Compound, Space group, Functional, Mean interlayer spacing ⟨d⟩ [Å]
Sn3Pt2S10, C2/m, r2SCAN+D3(BJ), 5.821